First-principles data

NpRu$_{2}$Ge$_{2}$ in I4/mmm by TASK (remark: other calculations of this phase find no net moment) -> net magnetic moment 3.90 μB per formula unit
BiHf$_{4}$Zr$_{3}$O$_{16}$ in P1 by DFT (r2SCAN) -> total magnetic moment 0.00 μB/formula unit